Computed values

HSE06 predicts that LaAlB₂O₆ in R32 has a computed band gap Eg of 6.40 eV. PBE0@PBE gives H5As3O10 in P-1 a computed band gap Eg of 6.24 eV.